Computed values

r²SCAN+rVV10 run on I3 K1 O13 V2 in Ima2 finished: unit cell volume (Z = 4) = 1106 Å³
r²SCAN+D4 run on Cl1 F2 Rb1 in R-3m finished: volume of the conventional unit cell (hexagonal axes, 12 atoms) = 306.4 Å³
PET-OMat-S (machine-learned potential) run on Mg3Ca in Pm-3m finished: unit-cell volume = 107.7 Å³, number of atoms in the cell = 4
DFT-PBE run on Mn1 Ni2 Pt1 in Pmm2 finished: unit cell volume = 101.6 Å³, number of formula units Z = 2